r2SCAN+U+rVV10 run on RbTlMn2Br8 (P-3) finished: electron density of states mass = 0.57 m_e, effective density of conduction states at 300 K = 1.1e+19 per cm³, distance to the next conduction band of its spin = 0.19 eV, hole mass = 14 m_e, hole density of states mass = 9.3 m_e, effective density of valence states at 300 K = 7.1e+20 per cm³